PET-OMAD-S (machine-learned potential) run on Sc3InAlN5 (R3m, #160) finished: lowest optical phonon at the zone centre (negative if imaginary) = 98.52 cm⁻¹, mean lattice thermal conductivity at 300 K = 8.982 W/(m K), lattice thermal conductivity across the c axis at 300 K = 10.19 W/(m K), lattice thermal conductivity along the c axis at 300 K = 6.573 W/(m K), mean lattice thermal conductivity at 300 K with a single isotope of each element = 8.987 W/(m K)